DFT results

Task: estimate the HSE06 result for CuErBaS3 [Cmcm].
Answer: ε_inf 5.66, refractive index n 2.38, birefringence Δn 0.128, normal-incidence reflectivity from ε_∞ 0.167 and electronic contribution to the polarizability 19.8 Å³ per formula unit

Q: What does r2SCAN and HSE06 give for CuKPO4 [Cmce]?
A: The ε_inf is 2.60, the ionic part of the relative permittivity is 3.52, the refractive index n is 1.61, the birefringence Δn is 0.066, the normal-incidence reflectivity from ε_∞ is 0.055 and the electronic contribution to the polarizability is 8.46 Å³ per formula unit.

Q: What does HSE06 give for Zn3Cs2S4 [Ibam]?
A: The ε_inf is 4.28, the refractive index n is 2.07, the birefringence Δn is 0.117, the normal-incidence reflectivity from ε_∞ is 0.121 and the electronic contribution to the polarizability is 28.1 Å³ per formula unit.

Task: estimate the HSE06 result for KHgC2N2I [Cmcm].
Answer: ε_inf 3.27, refractive index n 1.81, birefringence Δn 0.133, normal-incidence reflectivity from ε_∞ 0.083 and electronic contribution to the polarizability 17.2 Å³ per formula unit

Task: estimate the HSE06 result for ZnNaP [P4/nmm].
Answer: ε_inf 7.57, refractive index n 2.75, birefringence Δn 0.404, normal-incidence reflectivity from ε_∞ 0.218 and electronic contribution to the polarizability 9.14 Å³ per formula unit

Task: estimate the HSE06 result for Ag2S3 [Fdd2].
Answer: ε_inf 6.02, refractive index n 2.45, birefringence Δn 0.443, normal-incidence reflectivity from ε_∞ 0.177 and electronic contribution to the polarizability 16.7 Å³ per formula unit

Q: What does HSE06 give for Mo3Bi10O24 [C2]?
A: The ε_inf is 4.87, the refractive index n is 2.21, the birefringence Δn is 0.051, the normal-incidence reflectivity from ε_∞ is 0.142 and the electronic contribution to the polarizability is 78.4 Å³ per formula unit.

Task: estimate the r2SCAN+U and HSE06 result for CaMn(PO4)2 [C2/m].
Answer: ε_inf 3.61, refractive index n 1.90, birefringence Δn 0.130, normal-incidence reflectivity from ε_∞ 0.096, electronic contribution to the polarizability 15.4 Å³ per formula unit and highest infrared-active longitudinal optical mode frequency 1205 cm⁻¹